monoclinic K3Ca2UTe6 [C2/m] by r2SCAN+rVV10 -> rms displacement at 298 K (K, a) 0.153 Å, rms displacement at 298 K (K, b) 0.150 Å, rms displacement at 298 K (K, c) 0.139 Å, rms displacement at 298 K (Ca, a) 0.115 Å, rms displacement at 298 K (Ca, b) 0.114 Å, rms displacement at 298 K (Ca, c) 0.132 Å
orthorhombic LaAuOSe [Cmme] by DFT-r2SCAN -> rms displacement at 298 K (La, a) 0.076 Å, rms displacement at 298 K (La, b) 0.076 Å, rms displacement at 298 K (La, c) 0.086 Å, rms displacement at 298 K (Au, a) 0.115 Å, rms displacement at 298 K (Au, b) 0.119 Å, rms displacement at 298 K (Au, c) 0.114 Å